Calculated properties

r2SCAN gives Eu7Cl2F12 in P-6 a unit cell volume (Z = 1) of 336.0 Å³.

PBE+D3(BJ) predicts that trigonal NaInI$_4$ in P3m1 has a unit cell volume of 207.8 Å³ and a number of formula units Z of 1.

HSE06 gives rhombohedral Cd$_3$ZnSe$_4$ in R3m a unit cell volume (hexagonal axes, 24 atoms) of 660.0 Å³.

r2SCAN predicts that ilmenite AgSbO$_3$ has a unit cell volume (hexagonal axes) of 414.3 Å³ and a number of atoms in the cell of 30.

PET-OMat-S (machine-learned potential) gives tetragonal Mn$_2$ZnAl in P4/mmm a unit cell volume (4 atoms) of 53.32 Å³.

PBE predicts that trigonal LiCrS$_2$ in P-3m1 has a unit cell volume of 62.40 Å³, a number of atoms in the cell of 4 and a volume per atom of 15.60 Å³.

PBE gives cubic CsMn$_2$Cl$_6$ in Fd-3m a unit cell volume of 2112 Å³ and a number of formula units Z of 8.

HSE06 gives triclinic Ba$_3$TeO$_6$ in P-1 a unit cell volume of 1323 Å³ and a number of atoms in the cell of 80.

r2SCAN gives cubic Nd$_3$InC in Pm-3m a unit cell volume of 135.2 Å³ and a number of atoms in the cell of 5.

PBEsol gives ScCrFeCoO6 in R3 a unit cell volume (hexagonal axes, 30 atoms) of 291.1 Å³.

r2SCAN+rVV10 gives orthorhombic BaBiS$_2$F in Pmn2$_1$ a unit cell volume of 249.8 Å³, a number of formula units Z of 2 and a volume per atom of 24.98 Å³.

PBEsol gives trigonal BaIrSiO$_6$ in P312 (remark: doubtful) a unit cell volume (9 atoms) of 123.8 Å³.

PBEsol gives tetragonal Ti$_2$InSi in P4/mmm a unit cell volume of 64.89 Å³, a number of atoms in the cell of 4 and a volume per atom of 16.22 Å³.

r2SCAN gives trigonal RbSc$_2$Ti$_3$N$_6$ in P-3m1 a unit cell volume of 137.8 Å³, a number of formula units Z of 1 and a volume per atom of 11.48 Å³.

PBEsol gives rhombohedral In$_2$ClBr in R-3m a unit cell volume (hexagonal axes, 12 atoms) of 389.2 Å³.

r2SCAN+U gives monoclinic MoSi$_2$O$_6$ in C2/c a unit cell volume (Z = 4) of 442.4 Å³.

PBEsol gives Cu2CdGeSe3Te in Cm a unit cell volume of 382.1 Å³ and a number of formula units Z of 2.

MS1 predicts that tetragonal Sc$_4$La in I4/m has a unit cell volume (10 atoms) of 273.0 Å³ and a volume per atom of 27.30 Å³.

r2SCAN+SOC gives CrB-type YGe in Cmcm a unit cell volume (Z = 4) of 181.8 Å³.

PBE predicts that stannite CuZn2GaSe4 in I-42m has a unit cell volume of 370.5 Å³, a number of atoms in the cell of 16 and a volume per atom of 23.16 Å³.

r2SCAN+rVV10 predicts that trigonal Ag$_2$Rh$_4$Ir$_6$Sb$_8$Te$_7$Se$_9$ in P3 has a unit cell volume of 769.0 Å³, a number of formula units Z of 1 and a volume per atom of 21.36 Å³.

r2SCAN predicts that monoclinic La$_2$Be$_2$SiO$_7$ in P2$_1$ has a unit cell volume (24 atoms) of 288.0 Å³.

r2SCAN predicts that BeZnSi2Sb3P in P1 has a unit cell volume (Z = 1) of 189.3 Å³.

GFN1-xTB (tight binding) predicts that hexagonal GaAs in P6$_3$/mmc has a unit cell volume of 79.25 Å³, a number of formula units Z of 2 and a volume per atom of 19.81 Å³.

EAM (force field) predicts that monoclinic Ni$_2$Cu$_3$Al in Pm has a unit cell volume (12 atoms) of 147.1 Å³.

HSE06 predicts that RhTeS2 in C2/m has a unit cell volume of 166.7 Å³ and a number of formula units Z of 2.

r2SCAN gives L12 YAl3 in Pm-3m a unit cell volume (4 atoms) of 76.44 Å³.

PBE predicts that tetragonal Bi$_2$ScAlO$_6$ in P4/mmm has a unit cell volume (Z = 1) of 122.5 Å³.

PBEsol predicts that orthorhombic Hf$_3$ScGe$_4$Sb$_4$ in Fmm2 has a unit cell volume of 974.8 Å³, a number of atoms in the cell of 48 and a volume per atom of 20.31 Å³.

r2SCAN gives monoclinic K$_2$Na$_2$CuPdS$_4$ in Cm a unit cell volume of 443.9 Å³, a number of atoms in the cell of 20 and a volume per atom of 22.20 Å³.

r2SCAN gives trigonal Ni$_2$Pd$_2$In$_5$Bi in P3m1 a unit cell volume (10 atoms) of 196.4 Å³.

PBEsol predicts that HfVAl in P4/nmm has a unit cell volume (Z = 2) of 101.1 Å³.